r2SCAN predicts that IrCuAl<sub>2</sub> (Cmme) (element: Cu) has a field gradient Vzz at Cu of -1.62 10²¹ V/m², an asymmetry η of the gradient at Cu of 0.97, a quadrupole coupling of ⁶³Cu of 8.62 MHz and a quadrupole resonance frequency of ⁶³Cu of 4.94 MHz.